First-principles data

compound  space group  method  result
Al2Ga2S5Se  C2  DFT (r2SCAN)  cell volume (20 atoms) 364.5 Å³; volume per atom 18.22 Å³
Al4Co3  Cm  MACE-MPA-0 (machine-learned potential)  cell volume (Z = 2) 180.4 Å³; volume per atom 12.88 Å³